DFT results

rhombohedral La2CoFeO6 [R-3] | GGA-PBE | formation energy per atom: -2.33 eV atom⁻¹
tetragonal Ba2Mg [I4/mmm] | r²SCAN | formation energy per atom: -0.04 eV atom⁻¹
orthorhombic W2AgPt [Pmm2] | GGA-PBEsol | formation energy per atom: 0.20 eV atom⁻¹
triclinic NaFeS2 [P1] | r²SCAN | formation energy per atom: -0.84 eV atom⁻¹
tetragonal YScInN3 [I4mm] | PW91 (remark: doubtful: it includes the strain energy of another functional's geometry) | formation energy per atom: -1.34 eV atom⁻¹
tetragonal scandium niobate (ScNbO4) [P-42_1m] | r²SCAN | formation energy per atom: -3.33 eV atom⁻¹
La2GaI2 [P-3m1] | r²SCAN+rVV10 | formation energy per atom: -1.22 eV atom⁻¹
trigonal Y3H4Cl2 [P-3m1] | r²SCAN+rVV10 | formation energy per atom: -1.41 eV atom⁻¹